La₅Ir₃Al₂ (space group I2₁3); r²SCAN; unscreened plasma frequency 1.79 eV; rms band velocity at the Fermi level 1.70 ×10⁵ m/s; λ × ρ_0 28.5 ×10⁻¹⁶ Ω m²; degree of spin polarization of the current -1 %
TiFeAs (space group P-62m); PET-OMat-S (machine-learned potential); compression modulus 130 GPa
LiNbAs2O7 (space group P1); r²SCAN; theoretical minimum vertical gap between the valence and conduction bands 3.39 eV
C15 LaPt2 (space group Fd-3m), (110) surface, ending in half a plane of LaPt over Pt; r²SCAN; surface formation energy 1.38 J/m^2
CaPd₅B₂ (space group Immm); r²SCAN (remark: elastically unstable); ρ_calc 8.56 g/cc
tetragonal ZnGeP₂ (100) on a tetragonal Ga₂AsP (001) [zincblende (100)] substrate, fit 4; r²SCAN+rVV10; distance between the closest film and substrate atoms 2.31 Å
CsMgBeI5 (space group P1); GGA-PBEsol; volume 40.4 Å3/atom
Ag2PtZrO5 (space group Pnma); r²SCAN; ρ_calc 8.24 g/cc; formation energy with respect to competing phases -6 meV/atom; cohesive energy 5.00 eV atom⁻¹
Gd2ZnO4 (space group C2/m), (001) surface, ending in O over Gd; r²SCAN; surface formation energy 0.80 J/m^2
ScZnGa (space group Imm2); r²SCAN; d ln μ/d ln V of the magnetic moment μ -3.15; K 85.8 GPa
B1 KF (100)/cubic GaP (100) heterojunction, fit 2; r²SCAN+rVV10 with HSE06 band edges; valence band lineup (film measured from the substrate) -5.00 eV; conduction band lineup (film measured from the substrate) 1.19 eV
Ta3Au4 (space group I4/mmm); r²SCAN; total DOS at the Fermi energy calculated with SOC 0.69 per eV per atom
CoBr2·4H2O (space group P21/c); r²SCAN+U+rVV10; Co 3d orbital occupancy per atom 7.2; cobalt 3d band centre (filled states only, valence band top at zero) -2.36 eV; O 2p orbital occupancy per atom 5.0; oxygen 2p band centre (filled states only, valence band top at zero) -4.86 eV; H 1s orbital occupancy per atom 0.4; hydrogen 1s band centre (filled states only, valence band top at zero) -7.42 eV
Re4Os11Cu (space group Amm2), no spin; r²SCAN; ρ_calc 21.44 g/cc; cohesive energy 7.71 eV atom⁻¹; N(E_F) 0.553 per eV per atom
RhZn₇ (space group Fm3̄m); r²SCAN; interband ε_2 at 0.5 eV 63; interband ε_2 at 0.75 eV 37; interband ε_2 at 1 eV 19; interband ε_2 at 1.25 eV 18; interband ε_2 at 1.5 eV 22; interband ε_2 at 2 eV 23
Er₂HfS₅ (space group C2/m); HSE (remark: 4f levels left out); theoretical minimum vertical gap between the valence and conduction bands 2.57 eV